Sr6CdZr(BO3)6 (R-3) by r2SCAN => magnitude of the B quadrupole coupling constant 2.62 MHz, maximum boron nuclear quadrupole resonance (NQR) frequency 1.34 MHz
CoNi5(100) (C2/m), terminated by 2 Ni over CoNi by r2SCAN => local magnetic moment of the topmost Ni atoms 0.85 μB, local magnetic moment of the topmost Co atoms 2.03 μB
Rb2TcF6 (P-3m1), absolute temperature 300 K by r2SCAN => 50% quantile of the κ_L-weighted phonon frequency distribution for a 100 nm grain size 53 cm-1, 90% quantile of the κ_L-weighted phonon frequency distribution for a 100 nm grain size 232 cm-1
GaP(001) contacted by AuCu3 by r2SCAN => specific interface energy γ_i 0.96 J/m²